Calculated properties

Within r²SCAN+D4, tetragonal Cd2HgS2Te(100) [I-4m2, no. 119] (10.8 Å film) is found to have a surface electron affinity of 4.44 eV.

Within GGA-PBEsol, trigonal CrVZrN3 [P3m1, no. 156] (+0.75% biaxial strain in the (0001) plane) is found to have a volume of 9.6 Å³ per atom.

hexagonal CuH [P6_3mc, no. 186] was studied in PBE0, where its calculated least direct gap equals 3.09 eV.

Within r²SCAN+rVV10, tetragonal CeAgSb2 [P4/nmm, no. 129] is found to have a resistivity times mean free path along worst axis of 141 ×10⁻¹⁶ Ω m².

Electrons in K3Rh(C2O4)2Cl2·4H2O [C2/m] was studied in r²SCAN + spin-orbit coupling (remark: The electrons are so heavy that they may hop rather than move in bands, which the calculation assumes), where its Seebeck coefficient at 900 K (doping 1e+18 per cm³) equals -744 μV/K, its Seebeck coefficient at 900 K (doping 1e+19 per cm³) equals -546 μV/K, its Seebeck coefficient at 900 K (doping 1e+20 per cm³) equals -346 μV/K and its Seebeck coefficient at 900 K (doping 1e+21 per cm³) equals -131 μV/K.

Ni5RuGa6 [Cmmm] was studied in r²SCAN, where its mean Bader charge (Ni) equals -0.32 e, its mean Bader charge (Ru) equals -0.72 e and its mean Bader charge (Ga) equals 0.39 e.

monoclinic Cu2PbSeS2 [Cc, no. 9] was studied in GGA-PBEsol, where its lowest optical phonon at the zone centre (negative if imaginary) equals 36.22 cm⁻¹.

Within r²SCAN, orthorhombic Ce2W2N5H [Amm2, no. 38] is found to have a net spin moment (with spin-orbit coupling) of 1.60 μB per formula unit.

Within r²SCAN, orthorhombic Sc3RhGaAl2Sn2 [Amm2, no. 38] is found to have a states at the Fermi level of 0.30 per eV per atom.

Within r²SCAN, hexagonal Y3IrIn3Ge2 [P-62m, no. 189] is found to have an electrons per atom (filled shells, Y 4d) of 2.1, a band centre from the Fermi level (filled shells, Y 4d) of -2.75 eV, an electrons per atom (filled shells, Ir 5d) of 8.1, a band centre from the Fermi level (filled shells, Ir 5d) of -2.93 eV, an electrons per atom (filled shells, In 5s) of 1.0 and a band centre from the Fermi level (filled shells, In 5s) of -6.73 eV.

Within the RPA on the bulk modulus (on r²SCAN's orbitals), chalcopyrite CuGaS2 [I-42d] is found to have a bulk modulus by the RPA of 81 GPa. Measurements on CuGaS2 (I-42d) find a bulk modulus of 97 GPa (chalcopyrite).

tetragonal Rh2ZrAl [P4/mmm, no. 123] was studied in r²SCAN, where its mean Bader basin volume (Rh) equals 21.2 Å³, its mean Bader basin volume (Zr) equals 13.2 Å³ and its mean Bader basin volume (Al) equals 5.8 Å³.

tetragonal SrMg2V2O8 [I4_1cd, no. 110] was studied in r²SCAN, where its hole mass (in the ab plane) equals 15 m_e and its hole mass (along c) equals 5.8 m_e.

tetragonal ScMgSb [P4/nmm, no. 129] was studied in r²SCAN, where its interband ε2 (3 eV) equals 12 and its interband ε2 (5 eV) equals 10.

monolayer Bi2Te3 on Ag(110) was studied in r²SCAN+rVV10, where its unrelaxed work of separation equals 0.848 J/m², its spacing equals 2.37 Å and its work function of the contact equals 4.176 eV.

orthorhombic Rh2Pt7 [Fmmm, no. 69] (on the lattice of Co2Pt7) was studied in HSE, where its density of states within about 0.2 eV of the Fermi level equals 1.388 states/eV per atom.

Within r²SCAN + spin-orbit coupling, D022 TaAl3 (remark: The undoped crystal's own electrons and holes change the coefficient by 10 μV/K or more up to 10²¹ per cm³ at 300 K, up to 10²¹ at 600 K and up to 10²¹ at 900 K, and the second set's often at heavier doping and lower temperature too. Those values, of which some even have their sign reversed, hang on the overlap, and on giving electrons and holes the same relaxation time. HSE06 gives these bands no gap) is found to have a undoped conductivity over relaxation time (a, 300 K) of 53 ×10¹⁸ per Ω m s, a undoped conductivity over relaxation time (a, 600 K) of 59 ×10¹⁸ per Ω m s, a undoped conductivity over relaxation time (a, 900 K) of 67 ×10¹⁸ per Ω m s, a undoped conductivity over relaxation time (c, 300 K) of 44 ×10¹⁸ per Ω m s, a undoped conductivity over relaxation time (c, 600 K) of 58 ×10¹⁸ per Ω m s and a undoped conductivity over relaxation time (c, 900 K) of 73 ×10¹⁸ per Ω m s.

The (111) surface of B2 MgAg [Pm-3m] (ending in half a plane of Ag over Mg) was studied in r²SCAN, where its work function equals 3.78 eV.

Within r²SCAN+U, cubic PbUF6 [Fm-3m, no. 225] is found to have a sizes of spin moments (with spin-orbit coupling, U) of 1.57 μB and a net spin moment (with spin-orbit coupling) of 1.90 μB per formula unit.

Within r²SCAN+rVV10 shifted to the HSE06 gap, triclinic C12H32Se2Si4 [P-1, no. 2] is found to have a refractive index at long wavelengths of 1.70, an electronic permittivity of 2.90, a refractive index at 589 nm of 1.73, a birefringence at long wavelengths of 0.079, a birefringence at 589 nm of 0.085 and a Abbe number of 38.

Ti2AgZn [P4/mmm] was studied in r²SCAN, where its states at the Fermi level equals 0.58 per eV per atom.

Within r²SCAN, FeRu2Rh9 [P4/mmm] is found to have a largest spin moment within a sphere of 3.39 μB.

Within r²SCAN+rVV10, triclinic C12H28N6NiO6 [P-1, no. 2] is found to have a shear modulus of 8.2 GPa, a Young's modulus of 21.2 GPa, a Poisson ratio of 0.29, a density of 1.67 g/cm³, a hydrostatic bulk modulus of 16.6 GPa and a universal anisotropy index of 0.98.

rhombohedral Sc4MgPdCu2 [R-3m, no. 166] was studied in r²SCAN, where its unscreened plasma energy of free electrons equals 3.88 eV, its least unscreened plasma energy over polarisations equals 3.35 eV, its lowest plasmon equals 12.74 eV, its plasmonic quality −ε1/ε2 at 633 nm equals 0.17, its sunlight absorbed by an opaque piece equals 42 % and its daylight through a 10 nm film equals 38 %.